First-principles data

cubic Li(100)/cubic Co(100) by r2SCAN+rVV10 => work of separation (WoS) 1.96 J m⁻², closest atomic contact across the interface 2.60 Å, Φ(film) − Φ(substrate) -1.42 eV
FeK3Te2O9 (P-3m1, no. 164) by r2SCAN+U => maximum sphere-projected spin moment 4.02 μ_B
CaKAsCl6 (P312, no. 149) by HSE => calculated energy band gap 4.5 eV
Zr2AuZn intermetallic (P4/mmm, no. 123) by r²SCAN => lattice parameter along the a axis 3.131 Å, length of lattice vector c 7.748 Å, mass density 9.721 g/cm^3, mean NN distance 2.922 Å